Calculations on WMoRuCo5 in P1 with r2SCAN yield a volume of the unit cell (Z = 3) of 281.3 Å³ and a volume per atom of 11.72 Å³. With r2SCAN, we obtain for YZn3 in Pnma, no. 62 a volume of the unit cell of 289.1 Å³ and a number of atoms in the cell of 16. Calculations on K4ZnBiAs in R3m, no. 160 with PBE yield a volume of the unit cell (hexagonal axes, Z = 3) of 878.0 Å³ and a volume per atom of 41.81 Å³. Calculations on Zr10CrW in P-1, no. 2 with PBEsol yield a volume of the unit cell (12 atoms) of 246.9 Å³.